Simulation summary

Q: What does r²SCAN+rVV10 give for the (211) facet of GeIn2Se (I-42d, No. 122)?
A: The surface energy per unit area is 0.65 J m⁻².

Q: What does r2SCAN give for the (100) surface of K2TlGaO4 (I-4)?
A: The surface energy per unit area is 0.78 J m⁻².

Q: What does r2SCAN give for the (001) facet of AuMo2Ti (P4/mmm, No. 123)?
A: The surface energy per unit area is 1.34 J m⁻².

Q: What does r2SCAN give for the (010) facet of CuKNpS3 (Cmcm, No. 63) (outermost layer K, subsurface 2 S)?
A: The surface energy per unit area is 0.44 J m⁻².

Q: What does r2SCAN give for the (211) facet of PbFCl-type lanthanum fluorosulfide?
A: The surface energy per unit area is 0.80 J m⁻².

Task: estimate the r2SCAN result for the (310) facet of C4OScTi4 (I4/m, No. 87).
Answer: surface energy per unit area 1.58 J m⁻²

Q: What does r2SCAN give for the (110) facet of alpha-sodium metavanadate?
A: The surface energy per unit area is 0.35 J m⁻².

Task: estimate the r2SCAN result for the (110) facet of H3LiPd (Pm-3m, No. 221).
Answer: surface energy per unit area 0.84 J m⁻²

Task: estimate the HSE06 result for the (100) facet of CuSbTi (I4/mmm, No. 139) (film 11.6 angstroms in thickness) (remark: doubtful: it includes the strain energy of another functional's geometry).
Answer: surface energy per unit area 1.26 J m⁻²

Task: estimate the r²SCAN+rVV10 result for the (111) facet of orthorhombic zinc monoarsenide.
Answer: surface energy per unit area 0.70 J m⁻²

Q: What does HSE06 give for the (001) facet of B20 GaPd (film 9.8 angstroms in thickness) (remark: doubtful: it includes the strain energy of another functional's geometry)?
A: The surface energy per unit area is 1.17 J m⁻².

Q: What does r²SCAN+rVV10 give for the (-111) surface of BeZr4Ta2Br12 (P-1)?
A: The surface energy per unit area is 0.30 J m⁻².

Q: What does r2SCAN give for the (101) surface of ZnGaAlS4 (I-4) (remark: may be polar)?
A: The surface energy per unit area is 0.66 J m⁻².

Task: estimate the HSE06 result for the (110) facet of Al3Co2Pd (P4/mmm, No. 123) (film 4.0 angstroms in thickness) (remark: doubtful: it includes the strain energy of another functional's geometry).
Answer: surface energy per unit area 1.41 J m⁻²

Q: What does r2SCAN give for the (10-1) facet of C21Sc17Ta4Ti4 (P-1, No. 2)?
A: The surface energy per unit area is 1.92 J m⁻².

Task: estimate the r2SCAN result for the (13-3) facet of Be5CdSe6 (Cm, No. 8).
Answer: surface energy per unit area 0.45 J m⁻²